When orthorhombic TiFe6Al6 [Immm, no. 71] is calculated with DFT (r2SCAN), the total spin moment is 11.91 μB per formula unit.
When hexagonal Sr2MnSF4 [P63/mmc, no. 194] is calculated with r2SCAN+U, the magnetic moment is 0.00 μB per formula unit.
We ran hybrid DFT (HSE06) on orthorhombic LiPaUO6 [Pbcn, no. 60] and found that its magnetic moment is 0.00 μB/formula unit.
We ran DFT (r2SCAN) on Cs2Pd3Pb4 [R-3m] and found that its total spin moment is 0.00 μB per formula unit.
When rhombohedral Ni3TeO6 [R3, no. 146] is calculated with PBE+U (remark: other calculations of this phase find no net moment), the magnetic moment is 2.0 μB/formula unit.
We ran r2SCAN+rVV10 on MnNbS4 [P2/m] and found that its total magnetic moment per formula unit is 3.75 μB.
We ran DFT (r2SCAN) on MoTc4Si3 [I4/mcm] and found that its total spin moment per formula unit is 0.00 μB.
We ran DFT (r2SCAN) on tetragonal KLiF2 [P41212, no. 92] and found that its net magnetic moment is 0.00 μB/formula unit.